Simulation summary

At the r2SCAN meta-GGA level, RhCuBe2 (space group P4/mmm) shows a conventional cell volume (Z = 1) of 40.24 Å³.

At the PET-MAD-S 1.6 (machine-learned potential) level, GaBNSb (space group R3m) shows a conventional cell volume (hexagonal axes) of 182.1 Å³ and a number of formula units Z of 3.